Calculated properties

Crystal & Symmetry & Method & Result \\
\hline
Y4ZrZn5 & P4/mmm & r2SCAN & C11 104 GPa; C12 53.3 GPa; C13 56.8 GPa; C33 107 GPa; C44 53.2 GPa; C66 53.8 GPa \\
La6GeSb2Te3 & C2/m & r²SCAN+rVV10 & C46 -9.7 GPa \\
Cu15Si4 & I-43d & r2SCAN & C11 226 GPa; C12 132 GPa; C44 74.9 GPa \\
Y2PtAu3Al4 & P-4m2 & r2SCAN & C11 170 GPa; C12 74.8 GPa; C13 101 GPa; C33 169 GPa; C44 46.1 GPa; C66 31.8 GPa \\